Sc2TiCo5B2 (P4/mbm)
functional: r²SCAN+rVV10
unit cell volume: 226.2 Å³
number of atoms in the cell: 20

HoAuSn (F-43m)
functional: MACE-MPA-0 (machine-learned potential)
unit cell volume (Z = 4): 302.0 Å³

Mg<sub>27</sub>Cu<sub>4</sub>LiO<sub>32</sub> (Pm-3m)
functional: r²SCAN+U+rVV10
unit cell volume: 588.8 Å³
number of atoms in the cell: 64

CuBa<sub>2</sub>Se<sub>3</sub> (Immm)
functional: optB88-vdW
unit cell volume (Z = 2): 364.1 Å³
volume per atom: 30.34 Å³

CoY<sub>2</sub>LiC<sub>2</sub> (P4<sub>2</sub>/mnm)
functional: r²SCAN
unit cell volume: 192.4 Å³
number of formula units Z: 2

Ga<sub>2</sub>Mg<sub>2</sub>Se<sub>5</sub> (P-3m1)
functional: r²SCAN+rVV10
unit cell volume (9 atoms): 208.7 Å³

TiCdCu2Se4 (No. 121)
functional: r²SCAN+rVV10
unit cell volume: 367.0 Å³
number of formula units Z: 2
volume per atom: 22.94 Å³

In<sub>2</sub>Sr<sub>6</sub>O (Fm-3m)
functional: vdW-DF
unit cell volume (36 atoms): 1251 Å³

Ag<sub>2</sub>Ni<sub>3</sub>Te<sub>2</sub>O<sub>9</sub> (P1)
functional: r²SCAN+U
unit cell volume (16 atoms): 200.6 Å³
volume per atom: 12.54 Å³

In<sub>3</sub>AlNP<sub>3</sub> (Cm)
functional: r²SCAN
unit cell volume (16 atoms): 340.9 Å³
volume per atom: 21.30 Å³

K2TlGaI4 (P2/m)
functional: r²SCAN+rVV10
unit cell volume (8 atoms): 327.8 Å³

Pb<sub>2</sub>Co<sub>3</sub>Ir<sub>3</sub>Mn<sub>3</sub>Si (Imm2)
functional: HSE12s
unit cell volume: 366.3 Å³
number of formula units Z: 2